First-principles data

According to a constant relaxation time in r2SCAN with spin-orbit coupling, CaAuBi in F-43m (temperature: 300, doping: 20) has an n-type Seebeck coefficient S (CRTA, n = 10²⁰ cm⁻³, T = 300 K) of -30 μV/K and a thermopower at 300 K for hole doping of 10²⁰ cm⁻³ within the constant scattering time approximation of -37 μV/K.